First-principles data

Ti8N7 (Fm-3m, no. 225) was studied in PBEsol, where its electron-phonon-coupling-weighted log-average phonon energy equals 36.8 meV, its λ_L (clean limit) equals 61 nm, its ξ_0 (clean limit) equals 12 nm, its relative width of the superconducting gap distribution on the Fermi surface equals 39 % and its twice the first moment of the Eliashberg function α²F(ω) equals 1704 meV².